Simulation summary

With LDA, we obtain for AlInP2 (Cm) a formation energy referenced to the P63mc phases of InP and AlP of 13.73 meV/atom.